PBEsol predicts that hexagonal CaNi5 [P6/mmm] has a conventional cell volume of 78.98 Å³ and a number of atoms in the cell of 6.
r²SCAN predicts that orthorhombic PbHfO3 [Pbam] has a conventional cell volume of 564.0 Å³, a number of atoms in the cell of 40 and a volume per atom of 14.10 Å³.
r²SCAN gives cubic CaZrO3 [Pm-3m] a conventional cell volume of 69.52 Å³ and a number of formula units Z of 1.
r²SCAN predicts that tetragonal Ag2CdGeO4 [I-4] has a conventional cell volume of 222.9 Å³ and a number of formula units Z of 2.
r²SCAN predicts that Pd6GeSb [P4/mmm] has a conventional cell volume of 124.2 Å³ and a number of atoms in the cell of 8.
PBEsol gives monoclinic Pb3Hg2Sn3S8 [Cm] a conventional cell volume (Z = 2) of 756.7 Å³.
r2SCAN+rVV10 gives cubic Nd7DySe8 [Fm-3m] a conventional cell volume (Z = 4) of 1658 Å³ and a volume per atom of 25.90 Å³.
r²SCAN predicts that Cd3Hg3S2Se4 [P3m1] has a conventional cell volume (Z = 1) of 336.3 Å³ and a volume per atom of 28.02 Å³.
PBEsol gives monoclinic RbHgF2Br [P2_1/m] a conventional cell volume (Z = 2) of 257.6 Å³.
r²SCAN gives orthorhombic Ta5Ru [Cmmm] a conventional cell volume (Z = 2) of 206.4 Å³.
r²SCAN gives rhombohedral CaGeF [R-3m] a conventional cell volume (hexagonal axes, 18 atoms) of 334.4 Å³ and a volume per atom of 18.58 Å³.
vdW-DF3-opt2 gives tetragonal Ag2GaAlO4 [I-4] a conventional cell volume of 210.8 Å³ and a number of atoms in the cell of 16.
r2SCAN+rVV10 gives monoclinic PbBi2Te2Se2 [P2/m] a conventional cell volume of 449.7 Å³, a number of formula units Z of 2 and a volume per atom of 32.12 Å³.
r²SCAN predicts that rhombohedral EuZrN2 [R-3m] has a conventional cell volume (hexagonal axes, Z = 3) of 166.8 Å³.
HSE06 predicts that trigonal Hf6Ge2N [P-31m] has a conventional cell volume of 177.7 Å³ and a number of atoms in the cell of 9.
vdW-DF-cx gives tetragonal SrMg2Sn2 [I4/mmm] a conventional cell volume of 281.7 Å³ and a number of formula units Z of 2.
SevenNet-l3i5 (machine-learned potential) predicts that Cd2PCl [R3m] has a conventional cell volume (hexagonal axes) of 355.8 Å³ and a number of formula units Z of 3.
PET-OMat-S (machine-learned potential) gives rhombohedral La2Mn17 [R-3m] a conventional cell volume (hexagonal axes, 57 atoms) of 778.5 Å³ and a volume per atom of 13.66 Å³.
r2SCAN+rVV10 predicts that rhombohedral Hg3AlAsTe3 [R3m] has a conventional cell volume (hexagonal axes, Z = 3) of 755.0 Å³ and a volume per atom of 31.46 Å³.
PET-OMat-S (machine-learned potential) gives Fe2Ru3CoAl6 [Amm2] a conventional cell volume of 307.3 Å³ and a number of formula units Z of 2.
PBE gives trigonal TiSiC2 [P3m1] a conventional cell volume of 189.8 Å³ and a number of formula units Z of 4.
PBEsol gives full-Heusler Co2FeGe a conventional cell volume of 180.5 Å³, a number of formula units Z of 4 and a volume per atom of 11.28 Å³.
PBE gives YC2 [P42/mnm] a conventional cell volume of 92.22 Å³ and a number of atoms in the cell of 6.
r²SCAN predicts that tetragonal RhPt4 [I4/m] has a conventional cell volume of 150.5 Å³, a number of atoms in the cell of 10 and a volume per atom of 15.05 Å³.